Calculated properties

1L-BN/1L-HgI2 by HSE06 with r2SCAN's spin-orbit shift => calculated lower sheet's gap 2.56 eV, calculated upper sheet's gap 5.65 eV
Zn8Si18O47B2 in #5 by hybrid DFT (HSE06) => calculated band gap 5.79 eV
Ba2VB2O6 in #12 by r2SCAN+U => field gradient Vzz (Ba) 16.5 ×10²¹ V/m², field gradient's asymmetry (Ba) 0.05, quadrupole coupling size (Ba) 94.3 MHz, highest NQR line (Ba) 47.2 MHz, field gradient Vzz (V) 1.52 ×10²¹ V/m², field gradient's asymmetry (V) 0.11
1L-ZrSSe/1L-SnSe2 by r2SCAN+rVV10 with HSE06 band edges => electron barrier from the lower sheet into the upper 0.126 eV
MoNbO4 (010) surface in #65, terminated by O over NbMoO2 by r2SCAN+U => surface energy 0.88 J/m²
(NH4)2Mg3(HPO4)4·8H2O in #2 by r2SCAN+rVV10 => energy above hull 0.0 meV/atom, cohesive energy 4.24 eV/atom, density 2.09 g/cm³ [lab value: density 2.03 g/cm³ (hannayite, calculated from X-ray cell)]
AuRb4HCl2 in #10 by r2SCAN+D3(BJ)-ATM => lowest optical phonon at the zone centre (negative if imaginary) 29.90 cm⁻¹, mean electronic relative permittivity 2.706, long-wavelength refractive index (mean over directions) 1.645
ZnPtH6 in R-3 by hybrid DFT (HSE06) => calculated smallest direct gap 3.310 eV, shear modulus (Hill average) 23.71 GPa, Young's modulus (Hill average) 55.95 GPa, elastic constant C11 57.99 GPa, elastic constant C12 3.65 GPa, elastic constant C13 14.13 GPa
SrAg5Ge2 in Immm by DFT (r2SCAN) => shear modulus 23.3 GPa, Young's modulus 63.0 GPa, Poisson ratio 0.35, density 7.78 g/cm³, hydrostatic bulk modulus 70.8 GPa, universal anisotropy index 2.1
4H-SiC(0001) with a PdTe2 overlayer by r2SCAN with HSE06 band edges (remark: this method failed its lab check) => electron barrier 1.18 eV, hole barrier 1.96 eV
Rh2Ti2SbAs in #6, Sb monovacancy (VSb), site 1b at 0.37 0.5 0.62 by r2SCAN with HSE06 band edges (remark: further charges may be stable) => transition level above valence band (-2/-3) 1.24 eV, transition level below conduction band (-2/-3) 0.25 eV
R-3m PtCoO2(01-12)/P4/nmm BaHfN2(001) by r2SCAN+rVV10 (remark: this method failed a lab check: work of separation) => work of separation 0.93 J/m²
CdHg3S4 in #121, electrons as charge carriers by r2SCAN + SOC (remark: The undoped crystal's own electrons and holes change the coefficient by 10 μV/K or more up to 10¹⁸ per cm³ at 600 K and up to 10¹⁹ at 900 K, and the second set's often at heavier doping and lower temperature too. Those values hang on the gap, and on giving electrons and holes the same relaxation time. r2SCAN usually makes a gap too narrow. HSE06 gives these bands a gap of 0.82 eV) => Seebeck coefficient at 600 K (doping 1e+18 per cm³) -142 μV/K, Seebeck coefficient at 600 K (doping 1e+19 per cm³) -90 μV/K
BiSe2 (bismuth diselenide) in #12 by r2SCAN+rVV10 => bulk modulus 24 GPa
Na2RbGe2Br7 in #44 by r2SCAN+rVV10 => mean Bader basin volume (Rb) 32.2 Å³, mean Bader basin volume (Na) 9.1 Å³, mean Bader basin volume (Ge) 18.1 Å³, mean Bader basin volume (Br) 39.1 Å³
Ba3BiO in Pm-3m by r2SCAN+rVV10 => energy of formation -1.75 eV per atom
SnTa3C2 in #194 by DFT (r2SCAN) => states at Fermi level with spin-orbit coupling 0.39 per eV per atom
NaTlS2O8 in #12 by DFT (r2SCAN) => mean Bader basin volume (Na) 8.8 Å³, mean Bader basin volume (Tl) 15.1 Å³, mean Bader basin volume (S) 3.6 Å³, mean Bader basin volume (O) 16.0 Å³
amorphous TiO (atomic ratio Ti:O = 33.3:66.7), Cd incorporated on the Ti site (CdTi), mean over sites by hybrid DFT (HSE06) (remark: this method failed its lab check; a learned potential made the glass; the carrier often lies away from the defect) => transition level above valence band (0/-1) 2.44 eV, transition level below conduction band (0/-1) 1.80 eV, transition level above valence band (-1/-2) 1.35 eV, transition level below conduction band (-1/-2) 2.89 eV
Ni2GdP2 in #139 by DFT (r2SCAN) => energy of formation -1.07 eV per atom
F-43m InP(110)/P6_3/mmc YCuO2(11-22), coincidence cell 2 by r2SCAN+rVV10 => work of separation 1.01 J/m², shortest distance across 2.14 Å, interface dipole 0.787 eV
SrNb7O9 in P4/mmm by DFT (r2SCAN) => unscreened plasma energy of free electrons 3.00 eV, least unscreened plasma energy over polarisations 1.66 eV, lowest plasmon 13.09 eV, sunlight absorbed by an opaque piece 52 %, daylight through a 10 nm film 33 %, width of hyperbolic range 0.00 eV
NbTi4N2 in #166 by DFT (r2SCAN) => resistivity times mean free path along worst axis 41.9 ×10⁻¹⁶ Ω m², spin polarisation of current -9 %
Rh3Co2 in #164 by DFT (r2SCAN) => volume 12.9 Å³ per atom
VFe3Ni4 in I4/mmm by DFT (r2SCAN) => width of hyperbolic range 0.00 eV, mean interband ε2 from 800 to 2500 nm 36
Pt2LuB in #180 by r2SCAN + SOC (remark: The undoped crystal's own electrons and holes change the coefficient by 10 μV/K or more up to 10²¹ per cm³ at 300 K, up to 10²¹ at 600 K and up to 10²¹ at 900 K, and the second set's often at heavier doping and lower temperature too. Those values, of which some even have their sign reversed, hang on the overlap, and on giving electrons and holes the same relaxation time. r2SCAN can close a real gap. HSE06 gives these bands no gap) => undoped conductivity over relaxation time (300 K) 38 ×10¹⁸ per Ω m s, undoped conductivity over relaxation time (600 K) 42 ×10¹⁸ per Ω m s, undoped conductivity over relaxation time (900 K) 49 ×10¹⁸ per Ω m s
GaIn2Co2 in #71 by r2SCAN + SOC => orbital moments (spins along c, Co) 0.074 μB, orbital moments (spins along a, Co) 0.078 μB
MoTl2Br6 in #87 by hybrid DFT (HSE06) => sizes of the largest moments within atomic spheres (Mo) 1.50 μB
Ta3Mo2Ir in P4/mmm by DFT (r2SCAN) => interband ε2 (3 eV) 15, interband ε2 (5 eV) 16
P-62m Pd2Si(10-10) on F-43m ZnSe(110) by r2SCAN+rVV10 with HSE06 band edges (remark: this method failed a lab check: a barrier's change between two metals on one substrate) => electron barrier 0.928 eV, hole barrier 1.41 eV
C18H8N4O2 in #12 by rVV10 => calculated smallest direct gap 1.470 eV
GaCrV6 in #38 by DFT (r2SCAN) => quadrupole coupling size (Ga) 5.87 MHz, highest NQR line (Ga) 3.15 MHz